- PrInO3 in Pnma: r²SCAN volume of the conventional unit cell (Z = 4) 277.0 Å³
- KFeCuAs2 in I-4m2: r²SCAN cell volume (10 atoms) 213.0 Å³
- Y10B14O3 in P-3m1: r²SCAN conventional cell volume 338.3 Å³, number of atoms in the cell 27
- Au2HgSiSe4 in I-42m: GGA-PBEsol unit cell volume (16 atoms) 399.1 Å³
- NbW4RuC6 in P-6m2: r²SCAN volume of the conventional unit cell (Z = 1) 125.9 Å³
- AlNiCu2 in Pmm2: BLYP unit cell volume 50.63 Å³, number of atoms in the cell 4, volume per atom 12.66 Å³
- La2O(CN2)2 in Pm: r²SCAN volume of the unit cell 132.8 Å³, number of atoms in the cell 9
- Bi2Ti2O7 in C2/m: r²SCAN+D3(BJ) (remark: doubtful: it relaxed to a cell whose proportions differ from the given one's by over 8%) cell volume V (Z = 2) 308.0 Å³
- ScNb2MoC3H in R3m: r²SCAN unit cell volume (hexagonal axes, 24 atoms) 268.1 Å³
- SnV2CGe2 in I-4m2: r²SCAN unit cell volume 215.9 Å³, number of formula units Z 2
- TiTeS2 in Pmn21: rVV10 unit cell volume 175.7 Å³, number of atoms in the cell 8, volume per atom 21.97 Å³
- Al4SbBi3 in P-43m: PET-OMAD-S (machine-learned potential) unit cell volume (8 atoms) 250.1 Å³, volume per atom 31.26 Å³